Ca₂TiMoO₆ (space group P-1) / r2SCAN+U / convex hull distance ΔE_hull: 5 meV atom⁻¹ / theoretical density: 4.58 g/cm³
SrCaNCl (space group R-3m) / LDA (remark: doubtful: it includes the strain energy of another functional's geometry) / ΔE (vs. P63mc phase): -4.67 meV atom⁻¹
C₁₀H₁₀LiNO₃ (space group C2), n-type carriers / r2SCAN + SOC / S at carrier concentration 1e+18 cm⁻³ and T = 600 K: -759 μV/K / S at carrier concentration 1e+19 cm⁻³ and T = 600 K: -560 μV/K / S at carrier concentration 1e+20 cm⁻³ and T = 600 K: -361 μV/K / S at carrier concentration 1e+21 cm⁻³ and T = 600 K: -153 μV/K
ZrNiSb (space group F-43m), 121Sb Mössbauer resonance / r²SCAN / Sb isomer shift relative to InSb: 2.79 mm/s / Mössbauer quadrupole coupling of antimony: 0.00 mm/s
L10 AuCu, +2% [110] uniaxial strain / HSE (remark: doubtful: it relaxed to a cell whose proportions differ from the given one's by over 8%; without LO-TO splitting) / highest optical phonon frequency at Γ: 185 cm-1
Pb2MnTeO6 (space group Fm-3m) / r2SCAN+U / lead electric field gradient (Vzz): -0.14 ×10²¹ V/m² / (Vxx − Vyy)/Vzz at the Pb site: 0.00 / manganese electric field gradient (Vzz): -0.051 ×10²¹ V/m² / (Vxx − Vyy)/Vzz at the Mn site: 0.00 / magnitude of the Mn quadrupole coupling constant: 0.411 MHz / highest nuclear quadrupole resonance frequency of manganese: 0.123 MHz
Al2S3 (space group Cc), at 600 K / r²SCAN / heat-carrier mean free path (median): 36 nm / median speed of heat-carrying phonons: 3.0 km/s / median relaxation time of heat-carrying phonons: 11 ps
YPtAgAu (space group F-43m) / r²SCAN / real part of the relative permittivity at 633 nm: -10 / imaginary part of the dielectric function at 633 nm: 6.0
AgIn₅ (space group Cmmm) / r²SCAN / DOS at the Fermi level: 0.41 per eV per atom
Ag₂Cu₂Al₃ (space group R3m), neutral vacancy on the Cu sublattice (next to 6 Al and 6 Cu), 28-atom supercell, referenced to the pure elements / HSE (remark: doubtful: it includes the strain energy of another functional's geometry) / E_form: 0.9 eV
K₃Sm₂AcSe₆ (space group C2/m) / HSE (remark: 4f levels left out) / calculated band gap: 2.9 eV
Cu₂Mg₁₁O₁₃ (space group C2/m) / HSE / calculated band gap: 3.6 eV